At the r2SCAN+rVV10 level, tetrafluorosilane(110) surface (I4̄3m) shows a surface ionization potential (IP) of 11.01 eV.
According to HSE06, Rb4TeSe (P4/mmm) has a ΔHf of -1.13 eV per atom.
At the r2SCAN+U level, orthorhombic holmium ferrite(001) surface (outermost layer 2 O, subsurface O) (remark: 4f levels left out) shows a tensile surface stress τ averaged over in-plane directions of 2.3 N/m.
At the r²SCAN level, AuAlCr₄S₈ (F4̄3m) (at 600 K) shows a frequency at 50% cumulative lattice thermal conductivity for 100 nm grains of 108 cm^-1 and a frequency at 90% cumulative lattice thermal conductivity for 100 nm grains of 228 cm^-1.